First-principles data

[r2SCAN] Al1 Cu3 Ga4 N4 V12 in R3: volume of the conventional unit cell (hexagonal axes) = 826.6 Å³, number of formula units Z = 3
[MACE-MPA-0 (machine-learned potential)] C4 Cr1 Cu1 Sc4 in Cm: cell volume V (Z = 2) = 269.1 Å³
[PET-OMat-S (machine-learned potential)] Al5 Co2 Ru3 in C2/m: volume of the unit cell (20 atoms) = 257.1 Å³, volume per atom = 12.86 Å³
[PBEsol] Si7 Ta6 W1 in C2/m: cell volume V = 439.3 Å³, number of atoms in the cell = 28, volume per atom = 15.69 Å³
[r2SCAN] Cu6Be7 in R-3m: cell volume (hexagonal axes) = 365.4 Å³, number of formula units Z = 3
[PBEsol] O8 Sn1 Zr3 in Immm: cell volume V (24 atoms) = 303.3 Å³, volume per atom = 12.64 Å³
[PBEsol] As2 K1 Na1 Zn2 in P-3m1: volume of the conventional unit cell (6 atoms) = 140.4 Å³
[r2SCAN] Cs2 F5 Tl1 in Cmcm: unit-cell volume = 790.1 Å³, number of atoms in the cell = 32, volume per atom = 24.69 Å³
[LDA] In3 Lu1 in Pm-3m: volume of the conventional unit cell (Z = 1) = 88.36 Å³
[MACE-MPA-0 (machine-learned potential)] B1 In1 P2 in P-4m2: unit cell volume (4 atoms) = 71.98 Å³
[vdW-DF3-opt1] In4AlAs4Sb in R3m: unit-cell volume (hexagonal axes) = 857.9 Å³, number of formula units Z = 3
[r2SCAN] La1 Se3 Y1 in Pnma: volume of the unit cell (Z = 4) = 531.6 Å³
[SCAN] Cr1 O4 Sb1 in Cmmm: unit-cell volume (12 atoms) = 129.0 Å³
[r2SCAN] ZrTa2C3 in Immm: unit cell volume = 139.9 Å³, number of atoms in the cell = 12
[r²SCAN+rVV10] Au6 K1 Li11 Sn6 in P-3m1: unit cell volume = 450.5 Å³, number of formula units Z = 1
[PBEsol] RbKCdO2 in I4mm: unit-cell volume = 226.4 Å³, number of atoms in the cell = 10
[LDA] Ca1 O6 Pb1 Zr2 in P4/mmm: unit cell volume = 136.2 Å³, number of formula units Z = 1
[PET-OMat-S (machine-learned potential)] Fe2AsBr in P-6m2: cell volume V (4 atoms) = 71.80 Å³
[r2SCAN] MgRu2O5 in Pmn21: unit cell volume (80 atoms) = 820.8 Å³
[r2SCAN] Ta2Nb2C5 in Cm: volume of the conventional unit cell (Z = 2) = 218.4 Å³
[LDA] ordered Sn0.5Si0.5O2 in Cmmm: volume of the conventional unit cell (12 atoms) = 117.4 Å³
[PET-OMat-S (machine-learned potential)] NaBaP in P4/nmm: cell volume V = 173.5 Å³, number of formula units Z = 2, volume per atom = 28.91 Å³
[PBEsol] Nb1 V2 W1 in Fm-3m: cell volume V (16 atoms) = 234.3 Å³
[r²SCAN+U] Al1 Ga1 La2 O6 in C2/m: unit cell volume (20 atoms) = 226.8 Å³